{"compound": "BaGe6Rh3", "space_group": "Cmcm, No. 63", "method": "DFT-r2SCAN", "DOS at E_F [per eV per atom]": 0.34}
{"compound": "C2Cu4MnS2", "space_group": "P-1, No. 2", "method": "r²SCAN+rVV10", "calculated density [g/cc]": 5.20, "decomposition energy (negative if stable) [meV per atom]": 93, "atomization energy per atom [eV atom⁻¹]": 4.84, "Fermi-level density of states [per eV per atom]": 0.21}
{"compound": "Ca2HfO4 (111) surface", "space_group": "Pbam, No. 55", "method": "DFT-r2SCAN", "surface energy γ [J/m²]": 1.20}
{"compound": "L12 Cu3Zn", "method": "DFT-r2SCAN", "a-axis lattice constant [Å]": 3.631, "calculated density [g/cc]": 8.878, "average nearest-neighbour interatomic distance [Å]": 2.568, "min. internuclear distance [Å]": 2.568}
{"compound": "Au5FePd6", "space_group": "Cmmm, No. 65", "method": "DFT-r2SCAN", "Fe-3d N(E_F) per eV per Fe atom": 0.62, "Pd-4d N(E_F) per eV per Pd atom": 0.35, "Au-5d N(E_F) per eV per Au atom": 0.13}
{"compound": "Y2ZrIr4Ge3", "space_group": "P-4m2", "method": "DFT-r2SCAN", "remark": "metallic, and in good metals electrons carry most of the heat", "ratio of bulk to shear moduli (K/G)": 3.32, "longitudinal elastic wave velocity (v_l) [km s⁻¹]": 4.56, "transverse elastic wave velocity v_t [km s⁻¹]": 2.11, "average sound velocity [km s⁻¹]": 2.38, "Debye temp. [K]": 268, "glass limit of κ_lat [W m⁻¹ K⁻¹]": 0.70}
{"compound": "C19H15FO2", "space_group": "P-1, No. 2", "method": "r²SCAN+rVV10", "effective electron mass at 3° to the [110] direction [m_0]": 19}
{"compound": "GeHg2O4 (100) surface", "space_group": "Fddd, No. 70", "system": "terminated by 2 O, with Hg2Ge beneath, from the bulk band edges", "method": "DFT-r2SCAN", "surface ionization potential (IP) [eV]": 7.08}
{"compound": "ZrIr3/Ga2AsSb(110) stack", "method": "r²SCAN with HSE06 band edges", "remark": "this method failed its lab check", "electron injection barrier [eV]": 0.02, "hole injection barrier [eV]": 0.39}
{"compound": "Br4K2Pd", "space_group": "P4/mmm, No. 123", "method": "r²SCAN+rVV10", "hull distance [meV per atom]": 0.0, "atomization energy per atom [eV atom⁻¹]": 3.07, "calculated density [g/cc]": 3.67, "experimental value": "density 3.559 g/cm³"}
{"compound": "BaO3Si", "space_group": "R-3m, No. 166", "method": "DFT-r2SCAN", "rms atomic displacement of barium per Cartesian direction at 298 K [Å]": 0.068, "rms atomic displacement of silicon per Cartesian direction at 298 K [Å]": 0.060, "rms atomic displacement of oxygen per Cartesian direction at 298 K [Å]": 0.071}
{"compound": "AlAuCu2", "space_group": "I-4m2, No. 119", "method": "DFT-r2SCAN", "remark": "metallic, and in good metals electrons carry most of the heat", "ratio of bulk to shear moduli (K/G)": 3.75, "longitudinal elastic wave velocity (v_l) [km s⁻¹]": 4.43, "transverse elastic wave velocity v_t [km s⁻¹]": 1.96, "average sound velocity [km s⁻¹]": 2.22, "Debye temp. [K]": 276, "glass limit of κ_lat [W m⁻¹ K⁻¹]": 0.82}